Simulation summary

- AlB2P2As (I-4m2), -1% biaxial strain in the (001) plane: PBEsol on HSE06 bands+SOC electron mobility μ_⊥ (perpendicular to the strained plane, T = 300 K) 820.4 cm²/(V s)